Calculated properties

r2SCAN predicts that rhombohedral ZrV6Sn4 (R-3m, #166) has a relative change in magnetic moment per unit volumetric strain, (dM/M)/(dV/V) of 6.95 and a bulk modulus of 115 GPa.
r2SCAN+rVV10 shifted to the HSE06 gap gives cubic Cs4Ca3InBr12 (Im-3m, #229) a long-wavelength index of refraction of 1.92, an electronic dielectric constant of 3.68, a refractive index at a wavelength of 589 nm of 1.83, a photon energy hν at the 1 per micron onset of direct absorption of 0.97 eV, a computed excess of the optical onset over the energy gap of 0.20 eV and a photon energy hν at the 10 per micron onset of direct absorption of 0.97 eV.
r2SCAN+rVV10 with HSE06 band edges predicts that fcc aluminum(111) on top of tetragonal BaCu2O2(100) (remark: this method failed a lab check: a barrier's change between two metals on one substrate) has a Schottky barrier height for electrons of 1.40 eV and a Schottky barrier height for holes of 1.19 eV.
r2SCAN gives tetragonal AgNiTe (P4/nmm, #129) a lightness (L*) of 69, an a* of -5, a CIELAB yellow-blue coordinate b* of -8 and a C*ab of 9.
r2SCAN predicts that orthorhombic Ta2Mn (Cmcm, #63) has a density of states at the Fermi level with spin-orbit coupling of 0.42 per eV per atom and a cohesive energy with SOC of 6.13 eV per atom.
r2SCAN+rVV10 predicts that Ge5Sb17Te20Se58 glass (remark: a learned potential made the glass) has a zero-frequency dielectric constant of 27.1.
r2SCAN predicts that cubic Ag3AuSe2 (I4132, #214) has a total (electronic + ionic) dielectric constant of 22.3.
PBEsol gives tetragonal MgSnBi2 (I-42d, #122) an elastic tensor component C44 of 14.70 GPa, a νH of 0.356, an aggregate compressional wave velocity VP of 2.760 km/s, a transverse wave speed cT in a polycrystalline solid of 1.304 km/s and a Debye characteristic temperature from elastic data of 130.8 K.